PuIr3B2 (P6/mmm, No. 191)
functional: r2SCAN
net moment: 0.00 μB per formula unit

AuGaTe2 (I-42d)
functional: r²SCAN+rVV10
total magnetic moment: 0.00 μB/formula unit

Rb2AgMn3F12 (R-3m, No. 166)
functional: r2SCAN
remark: another spin order may be lower
magnetic moment per formula unit: 12.01 μB

Li7O2Br2Cl (I4/mmm, No. 139)
functional: r2SCAN
total magnetic moment per formula unit: 0.00 μB

CaCu5-type YCo5
functional: r2SCAN
magnetic moment: 7.77 μB/formula unit

Ba2CrNbS6 (C2/m, No. 12)
functional: r2SCAN
magnetic moment per formula unit: 0.00 μB

CoAlCu2 (P4mm, No. 99)
functional: SCAN
remark: another spin order may be lower
net moment: 0.99 μB/formula unit

CrRuO4 (C2/m, No. 12)
functional: r²SCAN+U
magnetic moment: 0.35 μB per formula unit

Sr2HfRuO6 (I4/m)
functional: LAK
magnetic moment: 2.0 μB per formula unit

gadolinium aluminum garnet (Gd3Al5O12)
functional: r2SCAN
magnetic moment per formula unit: 0.00 μB

Cu2ZnGeTeS3 (P1, No. 1)
functional: r2SCAN
net moment: 0.00 μB per formula unit

Ba2ThN2 (P-3m1)
functional: r²SCAN+rVV10
remark: the magnetic order is undecided
net moment per formula unit: 0.09 μB

hexagonal GeSb2Te4 (R-3m)
functional: r2SCAN
magnetic moment: 0.00 μB/formula unit

Ba2NiTaO6 (R-3m, No. 166)
functional: r2SCAN
remark: the magnetic order is undecided
total magnetic moment: 0.00 μB per formula unit

C15 CaIr2
functional: r2SCAN
magnetic moment per formula unit: 0.46 μB

FePtB2 (I-4m2, No. 119)
functional: revPBE
remark: another spin order may be lower
total spin moment: 0.79 μB per formula unit

BaSiB2O6 (P1, No. 1)
functional: r2SCAN
magnetic moment: 0.00 μB/formula unit

Y2Ti2O7 (P21)
functional: PBE0
net moment per formula unit: 0.00 μB

NiFe2O4 (I212121, No. 24)
functional: r²SCAN+U
net moment: 0.00 μB/formula unit

Na2NiAlO4 (P-1, No. 2)
functional: r²SCAN+U
total spin moment per formula unit: 0.00 μB

Cu2CoHfSe4 (I-42m, No. 121)
functional: SCAN+rVV10
net moment per formula unit: 0.00 μB

MnFePt2Ni8 (C2/m, No. 12)
functional: PBEsol
remark: another spin order may be lower
magnetic moment: 11.82 μB per formula unit

Rb2Mn2InCl7 (I4/mmm)
functional: r²SCAN+U+rVV10
magnetic moment: 0.00 μB per formula unit

KInO2 (R-3m, No. 166)
functional: HSE06
total magnetic moment: 0.00 μB per formula unit